I-Cu2WS4 by rev-vdW-DF2 → unit cell volume (14 atoms) 296.2 Å³
hexagonal In2TeSe (space group P63mc) by DFT-LDA → volume of the conventional unit cell 245.2 Å³, number of formula units Z 2, volume per atom 30.66 Å³
tetragonal CrNi4 intermetallic (space group I4/m) by GGA-PBEsol → unit cell volume 104.0 Å³, number of atoms in the cell 10
tetragonal NaCu2P2 (sodium copper phosphide) (space group I4/mmm) by r²SCAN → cell volume V 149.0 Å³, number of formula units Z 2, volume per atom 14.90 Å³